Formula	Space group	Method	Remark	Result
NpPS	P2₁/m	r²SCAN	-	unit cell volume 124.1 Å³; number of formula units Z 2
Pd₃Ga	I4/mcm	r²SCAN	-	unit cell volume 236.0 Å³; number of atoms in the cell 16; volume per atom 14.75 Å³
Ti₂MnFeRuCu	P4/nmm	r²SCAN	-	unit cell volume 163.8 Å³; number of formula units Z 2
EuCu2Al	C2/m	r²SCAN	-	unit cell volume (Z = 2) 158.8 Å³
PtTe2	Pa-3	LDA	-	unit cell volume 278.6 Å³; number of atoms in the cell 12
CoPt₄Ni₃	I4/mmm	SevenNet-0 (machine-learned potential)	-	unit cell volume (16 atoms) 214.1 Å³
InGaNAs	P3m1	BEEF-vdW	-	unit cell volume 241.0 Å³; number of atoms in the cell 12
Mg2Ta2Ti	I4/mmm	WC	-	unit cell volume 184.7 Å³; number of formula units Z 2
ZrSnSe₃	Pnma	r²SCAN	-	unit cell volume 567.6 Å³; number of atoms in the cell 20
K₂SrSnTe₄	P2₁2₁2	r2SCAN+rVV10	-	unit cell volume (Z = 2) 587.7 Å³
Sc₂ZrGa	Pmm2	r²SCAN	-	unit cell volume 85.00 Å³; number of formula units Z 1
CoAs₂	Pa3̄	r²SCAN	-	unit cell volume (12 atoms) 186.8 Å³; volume per atom 15.57 Å³
NaCoPdF6	R3	r2SCAN+U	-	unit cell volume (hexagonal axes, Z = 3) 346.1 Å³
ceria (CeO2)	Fm-3m	LDA+U	-	unit cell volume (12 atoms) 158.1 Å³
NaMgBi	P4/nmm	PBEsol+D3(BJ)-ATM	-	unit cell volume 161.4 Å³; number of formula units Z 2; volume per atom 26.90 Å³
Ag2Ti4O9	P-3c1	HSE06	-	unit cell volume (30 atoms) 340.8 Å³
K₄In₄Ge₁₉	P4̄3n	r²SCAN	-	unit cell volume 1339 Å³; number of atoms in the cell 54; volume per atom 24.79 Å³
CuAl8	I4/mmm	r²SCAN	-	unit cell volume (Z = 2) 276.5 Å³
Fe2Al3Sn	Fd-3m	r²SCAN	-	unit cell volume 1407 Å³; number of atoms in the cell 96; volume per atom 14.66 Å³
RbLiPtF₆	P312	r²SCAN	-	unit cell volume (Z = 1) 148.2 Å³; volume per atom 16.47 Å³
rutile VO₂	P4₂/mnm	CHGNet 0.3.0 (machine-learned potential)	doubtful: it relaxed to a cell whose proportions differ from the given one's by over 8%	unit cell volume (Z = 2) 61.81 Å³; volume per atom 10.30 Å³
AgNiCl₄	P2/m	r2SCAN+U	-	unit cell volume 137.4 Å³; number of atoms in the cell 6
K₂LiAl₃F₁₂	R3̄m	r²SCAN	-	unit cell volume (hexagonal axes, 54 atoms) 702.5 Å³
BeSO4	I-4	r²SCAN	-	unit cell volume (12 atoms) 139.6 Å³